r2SCAN shifted to the HSE06 gap gives rhombohedral Rh2O3 (rhodium(III) oxide) (space group R-3c) a calculated offset of the absorption onset above the band gap of 0.18 eV, an absorption threshold for vertical transitions at α = 10 μm⁻¹ of 2.81 eV, a direct optical absorption coefficient α at λ = 589 nm of 0.00 per μm and an ideal solar cell efficiency η (thickness L = 0.5 μm, direct absorption) of 8.0 %.
r2SCAN+rVV10 shifted to the HSE06 gap gives monoclinic NaAgBr4 (space group P21/c) a calculated offset of the absorption onset above the band gap of 0.22 eV, an absorption threshold for vertical transitions at α = 10 μm⁻¹ of 1.66 eV, a direct optical absorption coefficient α at λ = 589 nm of 57 per μm and an ideal solar cell efficiency η (thickness L = 0.5 μm, direct absorption) of 27.3 %.
r2SCAN+rVV10 shifted to the HSE06 gap gives CsScSe2 (space group R-3m) a calculated offset of the absorption onset above the band gap of 0.78 eV, an absorption threshold for vertical transitions at α = 10 μm⁻¹ of 3.03 eV, a direct optical absorption coefficient α at λ = 589 nm of 0.00 per μm and an ideal solar cell efficiency η (thickness L = 0.5 μm, direct absorption) of 3.7 %.
r2SCAN+rVV10 shifted to the HSE06 gap predicts that trigonal Dy2CBrCl (space group P3m1) (remark: 4f levels left out) has a calculated offset of the absorption onset above the band gap of 0.06 eV, an absorption threshold for vertical transitions at α = 10 μm⁻¹ of 1.59 eV, a direct optical absorption coefficient α at λ = 589 nm of 19 per μm and an ideal solar cell efficiency η (thickness L = 0.5 μm, direct absorption) of 30.1 %.
r2SCAN+rVV10 shifted to the HSE06 gap predicts that monoclinic Li3AgU2Te6 (space group C2/m) has a calculated offset of the absorption onset above the band gap of 0.06 eV, an absorption threshold for vertical transitions at α = 10 μm⁻¹ of 1.38 eV, a direct optical absorption coefficient α at λ = 589 nm of 14 per μm and an ideal solar cell efficiency η (thickness L = 0.5 μm, direct absorption) of 31.6 %.
r2SCAN+U+rVV10 shifted to the HSE06 gap predicts that triclinic Ti3BrCl7 (space group P1) has a calculated offset of the absorption onset above the band gap of 0.02 eV, an absorption threshold for vertical transitions at α = 10 μm⁻¹ of 1.55 eV, a direct optical absorption coefficient α at λ = 589 nm of 1.2 per μm and an ideal solar cell efficiency η (thickness L = 0.5 μm, direct absorption) of 23.0 %.
r2SCAN shifted to the HSE06 gap predicts that monoclinic Mg5CrS6 (space group C2/m) has a calculated offset of the absorption onset above the band gap of 0.12 eV, an absorption threshold for vertical transitions at α = 10 μm⁻¹ of 4.69 eV, a direct optical absorption coefficient α at λ = 589 nm of 0.00 per μm and an ideal solar cell efficiency η (thickness L = 0.5 μm, direct absorption) of 6.8 %.
r2SCAN+rVV10 shifted to the HSE06 gap predicts that monoclinic LaAgTe2 (space group P21/c) has a calculated offset of the absorption onset above the band gap of 0.11 eV, an absorption threshold for vertical transitions at α = 10 μm⁻¹ of 2.29 eV, a direct optical absorption coefficient α at λ = 589 nm of 4.0 per μm and an ideal solar cell efficiency η (thickness L = 0.5 μm, direct absorption) of 29.2 %.